First-principles data

crystal, space group, functional, result
Mn3C2, R-3c, PBEsol, "cell volume (hexagonal axes, 30 atoms) 270.8 Å³; volume per atom 9.028 Å³"
C2H6Cd, P21/c, PET-OMAD-S+D3(BJ) (machine-learned potential), cell volume (Z = 4) 336.0 Å³